Calculations on Hg2SnS2Br2 (space group #14) with r²SCAN+rVV10 yield a minimum mercury–sulfur bond distance d_min of 2.36 angstrom and a minimum tin–bromine bond distance d_min of 2.82 angstrom.
Calculations on Cd(SH)2 (space group #2) with r²SCAN+rVV10 yield a minimum hydrogen–sulfur bond distance d_min of 1.35 angstrom and a minimum cadmium–sulfur bond distance d_min of 2.53 angstrom.
With r2SCAN, we obtain for Cs2NiH6 (space group #225) a minimum nickel–hydrogen bond distance d_min of 1.50 angstrom and a minimum cesium–hydrogen bond distance d_min of 3.18 angstrom.
Calculations on Ba6Ga5O (space group #167) with r2SCAN yield a minimum Ga–Ga interatomic distance of 2.72 angstrom and a minimum barium–oxygen bond distance d_min of 2.76 angstrom.
Calculations on TlCeF6 (space group Fm-3m) with r2SCAN yield a minimum cerium–fluorine bond distance d_min of 2.19 angstrom and a minimum thallium–fluorine bond distance d_min of 2.32 angstrom.
Calculations on Pr2Nd2NBr2Cl3 (space group #12) with r²SCAN+rVV10 yield a minimum praseodymium–nitrogen bond distance d_min of 2.47 angstrom, a minimum neodymium–nitrogen bond distance d_min of 2.54 angstrom, a minimum neodymium–chlorine bond distance d_min of 2.82 angstrom and a minimum neodymium–bromine bond distance d_min of 3.01 angstrom.
Calculations on LiRu3O8 (space group #14) with r2SCAN yield a minimum ruthenium–oxygen bond distance d_min of 1.86 angstrom and a minimum lithium–oxygen bond distance d_min of 2.05 angstrom.
Calculations on SrLa5Al3 (space group #193) with r2SCAN yield a minimum lanthanum–aluminum bond distance d_min of 3.15 angstrom, a minimum La–La interatomic distance of 3.56 angstrom and a minimum Sr–Sr interatomic distance of 3.56 angstrom.
With r2SCAN, we obtain for VIrSi (space group Pnma) a minimum iridium–silicon bond distance d_min of 2.35 angstrom and a minimum vanadium–silicon bond distance d_min of 2.63 angstrom.
With r2SCAN, we obtain for Mn5Ru3 (space group #65) a minimum manganese–ruthenium bond distance d_min of 2.57 angstrom and a minimum Mn–Mn interatomic distance of 2.63 angstrom.
With r2SCAN, we obtain for Ta3Mn8Si (space group P3m1) a minimum Mn–Mn interatomic distance of 2.36 angstrom, a minimum manganese–silicon bond distance d_min of 2.78 angstrom and a minimum tantalum–manganese bond distance d_min of 2.78 angstrom.
Calculations on C28H26N4O6 (space group #2) with r²SCAN+rVV10 yield a minimum hydrogen–nitrogen bond distance d_min of 1.02 angstrom, a minimum carbon–hydrogen bond distance d_min of 1.07 angstrom, a minimum C–C interatomic distance of 1.21 angstrom and a minimum carbon–oxygen bond distance d_min of 1.24 angstrom.
Calculations on Ba4Nb4O11 (space group #65) with r2SCAN yield a minimum niobium–oxygen bond distance d_min of 2.04 angstrom and a minimum barium–oxygen bond distance d_min of 2.89 angstrom.
With r²SCAN+rVV10, we obtain for Hg3HfSe2Cl6 (space group #14) a minimum hafnium–chlorine bond distance d_min of 2.45 angstrom and a minimum mercury–selenium bond distance d_min of 2.51 angstrom.
Calculations on Sn(BF4)2 (space group C2/m) with r²SCAN+rVV10 yield a minimum boron–fluorine bond distance d_min of 1.40 angstrom and a minimum tin–fluorine bond distance d_min of 2.50 angstrom.
Calculations on Nb6Cr7 (space group #166) with r2SCAN yield a minimum Cr–Cr interatomic distance of 2.44 angstrom and a minimum Nb–Nb interatomic distance of 2.59 angstrom.
Calculations on UOCl4 (space group I4/m) with r²SCAN+rVV10 yield a minimum uranium–oxygen bond distance d_min of 2.04 angstrom and a minimum uranium–chlorine bond distance d_min of 2.47 angstrom.
Calculations on Cs2IrI2Cl4 (space group I4/mmm) with r²SCAN+rVV10 yield a minimum iridium–chlorine bond distance d_min of 2.35 angstrom, a minimum iridium–iodine bond distance d_min of 2.65 angstrom and a minimum cesium–chlorine bond distance d_min of 3.64 angstrom.
Calculations on Rb6SeI2Cl2 (space group #12) with r²SCAN+rVV10 yield a minimum rubidium–selenium bond distance d_min of 3.25 angstrom, a minimum rubidium–chlorine bond distance d_min of 3.26 angstrom and a minimum rubidium–iodine bond distance d_min of 3.66 angstrom.
Calculations on Nb2MnRu3 (space group #194) with r2SCAN yield a minimum manganese–ruthenium bond distance d_min of 2.49 angstrom and a minimum niobium–ruthenium bond distance d_min of 2.87 angstrom.
With r2SCAN, we obtain for SrY2Mg3 (space group #123) a minimum yttrium–magnesium bond distance d_min of 3.30 angstrom and a minimum strontium–magnesium bond distance d_min of 3.62 angstrom.
With r²SCAN+rVV10, we obtain for C10H18N4O6 (space group #2) a minimum hydrogen–nitrogen bond distance d_min of 1.01 angstrom, a minimum hydrogen–oxygen bond distance d_min of 1.03 angstrom, a minimum carbon–hydrogen bond distance d_min of 1.09 angstrom and a minimum carbon–oxygen bond distance d_min of 1.23 angstrom.
Calculations on Tb2Co3Ge5 (space group #72) with r2SCAN yield a minimum cobalt–germanium bond distance d_min of 2.28 angstrom and a minimum terbium–germanium bond distance d_min of 2.86 angstrom.
With r²SCAN+U+rVV10, we obtain for layered double perovskite Cs4CuSb2Cl12 a minimum copper–chlorine bond distance d_min of 2.33 angstrom, a minimum antimony–chlorine bond distance d_min of 2.47 angstrom and a minimum cesium–chlorine bond distance d_min of 3.57 angstrom.